Calculated properties

Compound	Symmetry	Functional	r2SCAN band gap without spin-orbit coupling [eV]
FrBr2	I4/mmm	r²SCAN	2.13
AtK₃O₆Rb₂	C2/m	r²SCAN	1.54
HgI₆La₂	P3̄1m	r²SCAN	1.98
CuLaSrTe₃	Pnma	r²SCAN	1.07
Cl₅Cs₂FGe	I4mm	r²SCAN	2.94
BeBr₃Li	P2₁/m	r²SCAN	5.37
C12H12N2O4	P-1	r²SCAN	3.37
F₆Fr₃Rh	Fm3̄m	r²SCAN	2.82
Cs₂B₁₂Cl₁₂ (cesium dodecachlorododecaborate)	R3̄	r²SCAN	3.69
CsO₃Pa	Pm3̄m	r²SCAN	3.21
F₅NbORb₂	I4mm	r²SCAN	5.06
Br₉Ca₂PbRb₃	P3̄m1	r²SCAN	4.45
CaF₄Mg	C2/c	r²SCAN	7.90
AgBr₅Na₄	Immm	r²SCAN	3.05
Rb2O2H2SeCl4	Cmc21	r²SCAN	3.13
SrBiO2(NO3)	Cm	r²SCAN	2.37
O₄Rb₂Zn₃	C2/c	r²SCAN	2.03
In₂MgS₂Se₂	R3̄m	r²SCAN	1.65
C₆H₆CdN₄O₄	P1̄	r²SCAN	2.72
CsPbPO4	Pnma	r²SCAN	4.57
Cl₆KRb	P2/m	r²SCAN	2.65
Br₄Cl₂Li₃Sc	C2	r²SCAN	3.61
C₂₄H₁₆Mo₃N₄O₉	C2	r²SCAN	2.71
NbSBr3	C2/c	r²SCAN	1.08
Ba₂H₈O₈Pt	Pbca	r²SCAN	2.96
Ca3CdON2	P4/mmm	r²SCAN	0.12
C₁₀H₁₈CdN₄O₈	C2/m	r²SCAN	4.55
Cu₂KNaSe₂	P3̄m1	r²SCAN	0.55
Cl₈Mg₂NaTl	P2/m	r²SCAN	2.13
F₃O₃Tl₃W	R3	r²SCAN	3.65
GeNaO₅Sb	C2/c	r²SCAN	3.03
C₆H₃Ag₂ClO₄S	P2₁/c	r²SCAN	2.18